Simulation summary

Task: estimate the dielectric-dependent PBE0 result for GaN with an a-Al0.7La0.3O0.91N0.39 overlayer (remark: a learned potential made the glass).
Answer: calculated energy gap of the insulator 4.72 eV

Q: What does r2SCAN+rVV10 give for Rb2CdInBr5 (space group Cmc21)?
A: The mean atomic volume is 35.3 Å^3/atom.

Task: estimate the DFT (r2SCAN) result for CaIr4P3 (space group P4/mmm).
Answer: formation energy -0.75 eV/atom

Q: What does PBEsol+DMFT give for Al2Cu3Ni2Pt3 (space group Pm, #6)?
A: The largest lasting magnetic moment of any d shell in the paramagnetic regime is 0.441 μB, the maximum equal-time d-shell moment is 1.044 μB and the QP mass enhancement is 1.802.

Task: estimate the DFT (r2SCAN) result for Li3Ce2US6 (space group C2/m).
Answer: d_NN(Li–S) 2.75 angstrom, d_NN(U–S) 2.81 angstrom and d_NN(Ce–S) 2.85 angstrom

Task: estimate the r2SCAN+rVV10 result for Ba2Te3 (space group P-1, #2).
Answer: Ba-site V_zz 5.47 ×10²¹ V/m², Ba quadrupolar asymmetry parameter η_Q 0.24, size of the Ba NMR quadrupolar coupling C_Q 31.2 MHz and highest Ba NQR frequency 15.8 MHz

Task: estimate the DFT (r2SCAN) result for H2InRb (space group Cmcm, #63).
Answer: formation energy -0.24 eV/atom

Q: What does r2SCAN+rVV10 give for amorphous Ti22.1Bi13.5O64.4 (remark: a learned potential made the glass)?
A: The harmonic c_V at 500 K is 0.455 J g⁻¹ K⁻¹ and the harmonic c_V at 600 K is 0.469 J g⁻¹ K⁻¹.